Simulation summary

We ran r2SCAN shifted to the HSE06 gap on SnAcCaN3 (Pmmn, orthorhombic) and found that its calculated absorption onset relative to the band gap is 0.10 eV, its direct absorption edge (α = 10 μm⁻¹) is 3.20 eV, its direct contribution to the absorption coefficient at 589 nm is 1.3 per μm and its ideal solar conversion efficiency of a 0.5 micron thick PV cell without phonon-assisted absorption is 24.4 %.
We ran r2SCAN shifted to the HSE06 gap + SOC on BiSr3P (P21/c, monoclinic) and found that its calculated absorption onset relative to the band gap is 0.35 eV, its direct absorption edge (α = 10 μm⁻¹) is 1.50 eV, its direct contribution to the absorption coefficient at 589 nm is 21 per μm and its ideal solar conversion efficiency of a 0.5 micron thick PV cell without phonon-assisted absorption is 18.1 %.
When BaCaAg2As2 (P-3m1) is calculated with r2SCAN+rVV10 shifted to the HSE06 gap, the calculated absorption onset relative to the band gap is 0.03 eV, the direct absorption edge (α = 10 μm⁻¹) is 1.78 eV, the direct contribution to the absorption coefficient at 589 nm is 22 per μm and the ideal solar conversion efficiency of a 0.5 micron thick PV cell without phonon-assisted absorption is 17.4 %.
We ran r2SCAN+rVV10 shifted to the HSE06 gap on In2AgSbTe2 (Cmc21, orthorhombic) and found that its calculated absorption onset relative to the band gap is 0.10 eV, its direct absorption edge (α = 10 μm⁻¹) is 1.45 eV, its direct contribution to the absorption coefficient at 589 nm is 26 per μm and its ideal solar conversion efficiency of a 0.5 micron thick PV cell without phonon-assisted absorption is 12.5 %.
When PbZn2Cs4Ge (Amm2, orthorhombic) is calculated with r2SCAN shifted to the HSE06 gap, the calculated absorption onset relative to the band gap is 0.40 eV, the direct absorption edge (α = 10 μm⁻¹) is 1.48 eV, the direct contribution to the absorption coefficient at 589 nm is 42 per μm and the ideal solar conversion efficiency of a 0.5 micron thick PV cell without phonon-assisted absorption is 18.8 %.
When AgRbSbCl6 (P312, trigonal) is calculated with r2SCAN+rVV10 shifted to the HSE06 gap, the calculated absorption onset relative to the band gap is 0.04 eV, the direct absorption edge (α = 10 μm⁻¹) is 0.99 eV, the direct contribution to the absorption coefficient at 589 nm is 0.00 per μm and the ideal solar conversion efficiency of a 0.5 micron thick PV cell without phonon-assisted absorption is 9.5 %.
We ran r2SCAN+rVV10 shifted to the HSE06 gap on ReTlOCl4 (C2/m, monoclinic) and found that its calculated absorption onset relative to the band gap is 0.05 eV, its direct absorption edge (α = 10 μm⁻¹) is 1.22 eV and its ideal solar conversion efficiency of a 0.5 micron thick PV cell without phonon-assisted absorption is 30.5 %.
We ran r2SCAN+rVV10 shifted to the HSE06 gap on V2Te3 (C2/m, monoclinic) and found that its calculated absorption onset relative to the band gap is 0.66 eV, its direct absorption edge (α = 10 μm⁻¹) is 1.06 eV, its direct contribution to the absorption coefficient at 589 nm is 45 per μm and its ideal solar conversion efficiency of a 0.5 micron thick PV cell without phonon-assisted absorption is 2.8 %.